Calculated properties

Compound	Space group	System	Theory	Remark	Result	experiment
KNdPdO3	C2/m	-	r²SCAN + spin-orbit coupling	The undoped crystal's own electrons and holes change the coefficient by 10 μV/K or more up to 10¹⁸ per cm³ at 600 K and up to 10²⁰ at 900 K, and the second set's often at heavier doping and lower temperature too. Those values, of which some even have their sign reversed, hang on the gap, and on giving electrons and holes the same relaxation time. r2SCAN usually makes a gap too narrow. In the DFT code and without spin-orbit coupling, HSE06 gives these bands a gap of 2.35 eV	ratio of electrical conductivity to relaxation time along the highest-conductivity axis at 600 K without doping 0.027 ×10¹⁸ per Ω m s; ratio of electrical conductivity to relaxation time along the highest-conductivity axis at 900 K without doping 0.67 ×10¹⁸ per Ω m s; σ2/τ (undoped, 600 K) 0.00029 ×10¹⁸ per Ω m s; σ2/τ (undoped, 900 K) 0.0058 ×10¹⁸ per Ω m s; electrical conductivity divided by relaxation time (undoped, third-best conducting axis, 600 K) 0.00013 ×10¹⁸ per Ω m s; electrical conductivity divided by relaxation time (undoped, third-best conducting axis, 900 K) 0.0029 ×10¹⁸ per Ω m s	-
ScPSe2S2	P-1	-	r²SCAN + spin-orbit coupling	-	intrinsic S at 900 K -499 uV/K	-
In(101)/β-YF3-type YF3(010)	-	-	r²SCAN+rVV10	-	vertical distance across the interface 2.95 angstrom	-
NaLiYb2F8	Cmcm	-	r2SCAN	-	ΔE_hull 15 meV per atom; E_coh per atom 4.94 eV atom⁻¹; mass per unit volume 5.98 g/cc; ΔEf with SOC -3.813 eV atom⁻¹	-
ilmenite NaSbO3	R-3	p-type transport	HSE06 + spin-orbit coupling	The holes are so heavy that they may hop rather than move in bands, which the calculation assumes	max. power factor/τ (T = 300 K) 13 ×10¹⁰ W/(m K² s); max. power factor/τ (T = 600 K) 13 ×10¹⁰ W/(m K² s); max. power factor/τ (T = 900 K) 13 ×10¹⁰ W/(m K² s)	-
LiBaTmTe3	Cmcm	-	r²SCAN+rVV10	-	density-of-states mass of conduction electrons 0.46 mₑ; NC (300 K) 7.9e+18 cm^-3; gap to the next-higher conduction band 0.51 eV; hole effective mass 0.51 mₑ; hole density-of-states effective mass 0.62 mₑ; effective DOS Nv (T = 300 K) 1.2e+19 cm^-3	-
Ta2IrB2	P4/mbm	-	r2SCAN	-	shear modulus 171 GPa; Young modulus 435 GPa; Poisson's ratio 0.27; mass per unit volume 16 g/cc; incompressibility K 313 GPa; universal elastic anisotropy index 0.46	-
Fe11TiO16	Pnnm	-	r²SCAN+U	-	ΔE_hull 4 meV per atom; mass per unit volume 5.04 g/cc	-
Nb3ZnIn2	P4/mmm	-	LDA	doubtful	electronic DOS in a window of about ±0.2 eV centered on the Fermi energy 0.376 states/eV per atom	-
SrAg2S2	P-3m1	-	PBEsol	doubtful	ε(0) 15.1	-
rhombohedral BaTiO3	R3m	-	r2SCAN	-	lowest zone-centre optic mode frequency (negative when imaginary) 170.6 1/cm; ε∞ (isotropic average) 5.246; static refractive index n(0) averaged over directions 2.290	BaTiO3 (P4mm): electronic permittivity = 5.76 (approximate, square of visible refractive index 2.4); BaTiO3 (phase not stated): refractive index = 2.4 (single crystal, at 589 nm, described as isotropic)
La2Pt4CuAl3	P-4m2	-	r2SCAN	-	volume-normalized absorption cross section of a small nanosphere in water (400–700 nm) 21 μm²/μm³; volume-normalized absorption cross section of a small nanosphere in water (700–1350 nm) 5.7 μm²/μm³	-
Tb5Br8	C2/m	-	r²SCAN+rVV10	metallic, and in good metals electrons carry most of the heat	bulk modulus divided by modulus of rigidity 1.75; P-wave velocity VP 2.75 km s⁻¹; transverse elastic wave velocity vt 1.57 km s⁻¹; mean sound speed 1.74 km s⁻¹; Debye temperature TD 166 K; κ_min 0.34 W/m-K	-
HoBi2O4I	P4/mmm	-	r2SCAN	-	elastic modulus c11 171 GPa; elastic modulus c12 84.7 GPa; elastic modulus c13 33.8 GPa; elastic modulus c33 85.8 GPa; elastic modulus c44 28.6 GPa; elastic modulus c66 83.9 GPa	-
Ba3(BO3)2	R-3c	-	HSE06	-	ε∞ 3.00; n 1.73; optical birefringence 0.141; below-bandgap Fresnel reflectance 0.072; electronic contribution to the polarizability 16.9 Å³ per formula unit	Ba3(BO3)2 (phase not stated): refractive index = 1.756 (at 589 nm, least principal value)
Sc2MoGa3	R-3m	-	SCAN	doubtful: it includes the strain energy of another functional's geometry	ΔHf -0.55 eV atom⁻¹	-
Li2O	P42/mnm	(101) surface, 10.0 Å film	r²SCAN+D4	-	surface ionization potential (IP) 4.17 eV	-
Sr2Pt5Au5	Pmmm	-	r2SCAN	-	cell volume per atom 19.9 Å3/atom	-
RhIrCl6	C2	-	r²SCAN+rVV10	-	ΔE_hull 0.0 meV per atom; E_coh per atom 3.52 eV atom⁻¹; mass per unit volume 4.80 g/cc; ΔEf with SOC -0.861 eV atom⁻¹	-
Ti2GaC	R3m	(11-20) surface, 9.1 Å film	optB88-vdW	-	calculated energy gap 0.00 eV	-
LuBiO4	P21/c	-	r2SCAN	-	electron effective mass 0.37 mₑ	-
La2Pd4GeP3	P4mm	-	r2SCAN	-	density of states at the Fermi energy 0.35 per eV per atom	-
Cs2RbKCd4P4	C2/m	-	PBEsol	-	cell volume per atom 30.0 Å3/atom	-
β-Na2CuP2O7	-	-	r2SCAN	-	bulk modulus divided by modulus of rigidity 1.78; P-wave velocity VP 5.24 km s⁻¹; transverse elastic wave velocity vt 2.97 km s⁻¹; mean sound speed 3.30 km s⁻¹; Debye temperature TD 422 K; κ_min 1.1 W/m-K	-
glassy germanium-arsenic-tellurium (14 at.% Ge, 8 at.% As and 78 at.% Te)	-	-	r²SCAN+rVV10	a learned potential made the glass; this method failed its lab check; its conductivities tend to be low	Allen-Feldman thermal conductivity at room temperature 0.126 W/m-K; coefficient of thermal diffusivity at room temperature 0.110 mm²/s	-
Al2SnO4	Ama2	-	r2SCAN	signs depend on the cell's orientation	purely electronic Pockels coefficient r51 0.31 pm/V; purely electronic Pockels coefficient r13 0.31 pm/V; purely electronic Pockels coefficient r23 0.22 pm/V; purely electronic Pockels coefficient r42 0.19 pm/V; purely electronic Pockels coefficient r33 0.85 pm/V	-
La2Pt2Si3Ge	Amm2	-	rev-vdW-DF2	-	electronic DOS in a window of about ±0.4 eV centered on the Fermi energy 0.368 states/eV per atom	-
Sr2Ag3Au2	C2/m	-	r2SCAN	-	hyperbolic spectral bandwidth Δ(ħω) 0.00 eV; interband ε2 averaged over 800–2500 nm 28	-
ZnTa2O6	P321	-	r2SCAN	-	E(VB) − E(VB−1) 0.01 eV	-
Ca5Cu4	P2_1/c	-	r2SCAN	-	ωp 2.90 eV; r.m.s. Fermi speed 4.09 ×10⁵ m/s; product of resistivity and mean free path 25.3 ×10⁻¹⁶ Ω m²; lowest plasma frequency ωp 2.79 eV; largest intraband plasma frequency 3.10 eV; ρ × λ (best axis) 22.6 ×10⁻¹⁶ Ω m²	-
Sr2MnInS5	Cmc2_1	-	r2SCAN	-	main component Vzz of the EFG tensor at Mn -4.01 ×10²¹ V/m²; quadrupole asymmetry parameter for manganese 0.91; magnitude of the Mn quadrupole coupling constant 32.0 MHz; highest-frequency Mn NQR line 8.58 MHz; main component Vzz of the EFG tensor at In 11.7 ×10²¹ V/m²; quadrupole asymmetry parameter for indium 0.80	-
FeB-type TiSi	Pnma	-	r2SCAN	-	main component Vzz of the EFG tensor at Ti 0.71 ×10²¹ V/m²; quadrupole asymmetry parameter for titanium 0.86; magnitude of the Ti quadrupole coupling constant 4.24 MHz; highest-frequency Ti NQR line 0.835 MHz; main component Vzz of the EFG tensor at Si -1.27 ×10²¹ V/m²; quadrupole asymmetry parameter for silicon 0.43	-